- Li4Cr5Ti3O16 in Cm: r2SCAN+U, quasi-harmonic to first order, at constant pressure, with the electrons' part, if any heat capacity at constant pressure at 300 K (r2SCAN+U) 515 J/(mol K)
- Gd2Cu(SO4)2(TeO3)2 in P-1: r2SCAN+U, quasi-harmonic to first order, at constant pressure, with the electrons' part, if any heat capacity at constant pressure at 300 K (r2SCAN+U) 378 J/(mol K)